First-principles data

Calculations on a randomly substituted solid solution of W₂.₅Cr₂.₅Si₃ [I4/mcm] with DFT (r2SCAN) yield a formation energy of -0.17 eV per atom.

Calculations on TiRuAl₆ [P4/mmm] with hybrid DFT (HSE06) yield an elastic constant C33 of 211.2 GPa, an elastic constant C44 of 99.96 GPa, a Poisson's ratio (Hill average) of 0.246, a longitudinal speed of sound in a polycrystal of 7.460 km/s, a transverse speed of sound in a polycrystal of 4.328 km/s and an elastic Debye temperature of 582.1 K.

Calculations on SrFe₂(PO₄)₂ [P2₁/c] with r2SCAN+U yield an electron mass (along b) of 23 m_e.

With r2SCAN+rVV10, we obtain for LiCaBi [Pnma] a percent change of axes for 1 percent of volume (a) of 0.33, a percent change of axes for 1 percent of volume (b) of 0.15 and a percent change of axes for 1 percent of volume (c) of 0.52.

With r2SCAN+U shifted to the HSE06 gap, we obtain for FeGaF₅ [Immm] an onset of direct absorption at 1 per μm of 6.43 eV, a calculated onset above band gap of 2.65 eV, an onset of direct absorption at 10 per μm of 7.80 eV, a direct absorption at 589 nm of 0.00 per μm and an efficiency of an ideal solar cell 0.5 μm thick by direct absorption of 0.0 %.

With DFT (LDA), we obtain for Pt replacing Cu (Pt_Cu) (next to 10 Cu and 2 Rh) in RhCu₈ [I4/mmm] (1 out of 24) a density of states within about 0.4 eV of the Fermi level of 0.504 states/eV per atom.

Calculations on CaTlInCl4 [Cm] with DFT-PBEsol yield a mean electron effective mass of 0.61 electron masses.

With DFT (r2SCAN), we obtain for Y₁₀In₃As₃ [P6̄2m] an electrons outside the atoms per formula unit of 0.46.

Calculations on PdAgAu [C2] with DFT (r2SCAN) yield a states at the Fermi level of 0.30 per eV per atom.

With HSE06 + SOC, we obtain for electrons in CuNbN2 [R-3m] a Seebeck coefficient at 900 K (doping 1e+18 per cm³) of -670 μV/K, a Seebeck coefficient at 900 K (doping 1e+19 per cm³) of -484 μV/K, a Seebeck coefficient at 900 K (doping 1e+20 per cm³) of -292 μV/K and a Seebeck coefficient at 900 K (doping 1e+21 per cm³) of -137 μV/K.

Calculations on Rb₂NaLaF₆ [I4/m] with DFT (LDA) (remark: doubtful) yield a hole mass (harmonic mean over directions) of 7.186 m_e.

With r2SCAN + SOC, we obtain for ZrCrAl6 [P4/mmm] a spin magnetisation of 0.22 T.